Calculated properties

r2SCAN+rVV10 with HSE06 band edges gives Sb on S's site in stibnite Sb2S3 (space group Pnma) (site 4c at 0.38 0.25 0.56) a zero phonon line (electron capture at charge 0) of 0.99 eV, a relaxation energy (electron capture at charge 0) of 0.39 eV, a mean phonon energy (electron capture at charge 0) of 22 meV, a lower bound on the Huang Rhys factor (electron capture at charge 0) of 18.2, a classical barrier to nonradiative capture (electron capture at charge 0) of 0.23 eV and an emission peak if radiative (electron capture at charge 0) of 0.60 eV. r2SCAN with HSE06 band edges predicts that Sr on Ga's site in Sr3Ga2O6 (space group I4/mmm) has a zero phonon line (electron capture at charge 0) of 1.91 eV, a relaxation energy (electron capture at charge 0) of 1.21 eV, a mean phonon energy (electron capture at charge 0) of 51 meV, a lower bound on the Huang Rhys factor (electron capture at charge 0) of 23.8, a classical barrier to nonradiative capture (electron capture at charge 0) of 0.10 eV and an emission peak if radiative (electron capture at charge 0) of 0.69 eV. r2SCAN with HSE06 band edges predicts that Te on As's site in ZnAs2 (space group P21/c) (site 4e at 0.39 0.58 0.72) has a zero phonon line (hole capture at charge 0) of 0.56 eV, a relaxation energy (hole capture at charge 0) of 0.21 eV, a mean phonon energy (hole capture at charge 0) of 18 meV, a lower bound on the Huang Rhys factor (hole capture at charge 0) of 12.0, a classical barrier to nonradiative capture (hole capture at charge 0) of 0.14 eV and an emission peak if radiative (hole capture at charge 0) of 0.35 eV. DD-RSH-CAM predicts that a sodium-for-dysprosium substitution in cubic Dy2O3 (8a site at (0, 0, 0)) (remark: further charges may be stable) has a zero phonon line (electron capture at charge -1) of 4.48 eV, a relaxation energy (electron capture at charge -1) of 1.47 eV, a mean phonon energy (electron capture at charge -1) of 43 meV, a lower bound on the Huang Rhys factor (electron capture at charge -1) of 34.1, a classical barrier to nonradiative capture (electron capture at charge -1) of 1.54 eV and an emission peak if radiative (electron capture at charge -1) of 3.01 eV.